- MgMnCoPt (space group P-42m): hybrid DFT (HSE06) (remark: doubtful: it includes the strain energy of another functional's geometry) ΔE relative to the F-43m configuration 22.85 meV/atom